Compound & System & Theory & Remark & Result \\
\hline
Pb(001)/LaAlO3(11−20) stack & - & r²SCAN+rVV10 with HSE06 band edges & - & n-type barrier height 1.56 eV \\
Y in place of Ti at the interface of Ti5Si3(10-11) on Si(001) & 1.69×10¹⁴ per cm² & DFT (r2SCAN) & an idealized interface; this method failed its lab check & Schottky barrier height for electrons 0.06 eV; p-type Schottky barrier height 0.72 eV \\
cubic TaIr3(100) on a trigonal La2O3(0001) substrate & - & r²SCAN+rVV10 with HSE06 band edges & this method failed a lab check: a barrier's change between two metals on one substrate & n-type barrier height 1.80 eV; p-type barrier height 3.48 eV \\
ScAs–InP(110) interface & - & r²SCAN with HSE06 band edges & this method failed a lab check: a barrier's change between two contacts on one III–V crystal; this method failed a lab check: a barrier's change between two nitrides or other such compounds on Si or Ge & n-type barrier height 0.27 eV; p-type barrier height 1.07 eV \\
CsCl-type PrCd(111) on a monoclinic Nb2O5(100) substrate & - & r²SCAN+rVV10 with HSE06 band edges & this method failed a lab check: a barrier's change between two metals on one substrate; 4f levels left out & n-type barrier height 0.23 eV; p-type barrier height 3.88 eV \\
B2 TiTc(110) on a monoclinic BaBiO3(111) substrate & - & r²SCAN+rVV10 with HSE06 band edges & this method failed a lab check: a barrier's change between two metals on one substrate & n-type barrier height -0.39 eV; p-type barrier height 0.98 eV \\
TaN(10-11) [P-6m2] on a monoclinic As2Te3(100) substrate, lattice match 2 & - & r²SCAN+rVV10 with HSE06 band edges & this method failed a lab check: a barrier's change between two metals on one substrate & n-type barrier height 0.546 eV; p-type barrier height 0.119 eV \\
hexagonal C(0001) on a rock-salt TbN(100) substrate & - & r²SCAN+rVV10 with HSE06 band edges & this method failed a lab check: a barrier's change between two metals on one substrate; 4f levels left out & n-type barrier height 0.459 eV; p-type barrier height 0.270 eV \\
Pd(111)/LaInO3(100) stack & - & r²SCAN+rVV10 with HSE06 band edges & - & n-type barrier height 2.08 eV \\
ML MoTe2 contacted by In(101) & - & r²SCAN+rVV10 with HSE06 band edges & this method failed a lab check: a barrier's change between two contacts, against spectra & n-type barrier height 0.373 eV; p-type barrier height 1.00 eV \\
monolayer phosphorene on TaN(100) & - & r²SCAN+rVV10 with HSE06 band edges & the sheet didn't stay whole; this method failed a lab check: a barrier's change between two contacts, against spectra & n-type barrier height 0.387 eV; p-type barrier height 1.13 eV \\
cubic NbN(100) on a monoclinic B4C(010) substrate & - & r²SCAN+rVV10 with HSE06 band edges & this method failed a lab check: a barrier's change between two metals on one substrate & n-type barrier height 2.31 eV; p-type barrier height 1.47 eV \\
Sn–4H-SiC(0001) interface & - & r²SCAN with HSE06 band edges & this method failed its lab check & n-type barrier height 1.18 eV; p-type barrier height 1.96 eV \\
K–ZnSe(001) interface & - & r²SCAN with HSE06 band edges & this method failed a lab check: a barrier's change between two contacts on one III–V crystal; this method failed a lab check: a barrier's change between two nitrides or other such compounds on Si or Ge & n-type barrier height 1.67 eV; p-type barrier height 0.62 eV \\
Pm-3m Cu3Au(111) on Pmc21 AlGaN2(010) [wurtzite (10-10)] & - & r²SCAN+rVV10 with HSE06 band edges & this method failed a lab check: a barrier's change between two metals on one substrate & n-type barrier height 2.25 eV; p-type barrier height 2.14 eV \\
fcc Cu(110) on a cubic BaTe(100) substrate, lattice match 2 & - & r²SCAN+rVV10 with HSE06 band edges & this method failed a lab check: a barrier's change between two metals on one substrate & n-type barrier height 0.224 eV; p-type barrier height 1.82 eV \\
cubic Co2MnGa(110) on a cubic GaP(110) substrate & - & r²SCAN+rVV10 with HSE06 band edges & this method failed a lab check: a barrier's change between two metals on one substrate & n-type barrier height 0.92 eV; p-type barrier height 1.29 eV \\
4H-SiC covered by Si0.8Ta0.2O2.1 & - & r²SCAN with hybrid band edges & a learned potential made the glass; this method failed a lab check: barrier for electrons & conduction band offset (barrier for electrons) 1.922 eV \\
Fm-3m TiN(100) on I4/mmm Pr2O2Te(103) & - & r²SCAN+rVV10 with HSE06 band edges & this method failed a lab check: a barrier's change between two metals on one substrate; 4f levels left out & n-type barrier height 0.694 eV; p-type barrier height 1.55 eV \\
C49-TiSi2(010)/Si0.5Ge0.5(001) contact with La replacing Ti at the interface & 1.62×10¹⁴ per cm² & hybrid DFT (HSE06) & a lone dopant may differ; an idealized interface; the same calculation in r2SCAN failed its lab check & Schottky barrier height for electrons 0.47 eV; p-type Schottky barrier height 0.46 eV \\
CsCl-type ThTe(100) on a monoclinic InNbO4(110) substrate & - & r²SCAN+rVV10 with HSE06 band edges & this method failed a lab check: a barrier's change between two metals on one substrate & n-type barrier height 0.37 eV; p-type barrier height 4.49 eV \\
WIr3–4H-SiC(000-1) interface & - & r²SCAN with HSE06 band edges & this method failed its lab check & n-type barrier height 2.49 eV; p-type barrier height 0.65 eV \\
ReSi–diamond(110) interface & - & r²SCAN with HSE06 band edges & this method failed its lab check & n-type barrier height 4.44 eV; p-type barrier height 0.86 eV \\
Fm-3m Ag(100) on I4/mmm Ca4As2O(001) & - & r²SCAN+rVV10 with HSE06 band edges & this method failed a lab check: a barrier's change between two metals on one substrate & n-type barrier height 0.501 eV; p-type barrier height 1.36 eV \\